tetragonal P1 Sb1 Zn1 (space group P4_1); r2SCAN; strain at the best match to Si(001) that keeps its symmetry: 1.3 %; smallest cell that fits Si(001) within 2%: 30 Å²; strain at the best simple match to Si(001) that keeps its symmetry: 1.3 %; strain at the best simple match to Si(001): 1.3 %